Ge₃₆Se₃₆Te₂₈ glass / r²SCAN+rVV10 (remark: a learned potential made the glass) / electronic contribution to the dielectric constant: 10.7 / relative permittivity εr (static): 17.9
CsCoS₂ [Immm] / DFT (r2SCAN) / length of lattice vector a: 5.367 Å / b lattice parameter: 7.232 Å / lattice constant c: 12.15 Å